Calculated properties

Al2BAs3 in P3m1 | PBEsol | conventional cell volume (6 atoms) 118.9 Å³